Computed values

Co4Rh5Pt (space group C222_1, orthorhombic) was studied in r2SCAN meta-GGA, where its volume of the conventional unit cell equals 519.6 Å³, its number of atoms in the cell equals 40 and its volume per atom equals 12.99 Å³.

cubic Laves phase YFe2 was studied in r2SCAN meta-GGA, where its cell volume equals 398.9 Å³ and its number of formula units Z equals 8.

Within GFN1-xTB (tight binding), Ga3O4 (space group Fd-3m, cubic) is found to have a volume of the conventional unit cell of 658.1 Å³ and a number of formula units Z of 8.

Within PET-OMat-S (machine-learned potential), InGa (space group Pm-3m, cubic) is found to have a unit-cell volume of 47.20 Å³, a number of formula units Z of 1 and a volume per atom of 23.60 Å³.